1. AgScSiSe4 (I-4, tetragonal): PBE0 volume of the conventional unit cell 367.9 Å³, number of atoms in the cell 14
2. CoO (P42/mmc): r²SCAN+U cell volume (Z = 6) 142.1 Å³, volume per atom 11.84 Å³
3. Cs2TlCrSe3 (C2/m): DFT-PBE unit-cell volume (Z = 4) 1215 Å³
4. SrAg2GeS4 (I222, orthorhombic): r²SCAN+rVV10 cell volume (16 atoms) 354.1 Å³